{"formula": "ordered ScHf0.75Ti0.25N2", "sg": "#166", "xc": "r2SCAN meta-GGA", "plasma frequency [eV]": 5.47, "rms Fermi velocity [×10⁵ m/s]": 7.11, "resistivity times mean free path [×10⁻¹⁶ Ω m²]": 12.4, "lowest plasma frequency [eV]": 5.30, "highest plasma frequency [eV]": 5.55, "resistivity times mean free path along best axis [×10⁻¹⁶ Ω m²]": 12.2}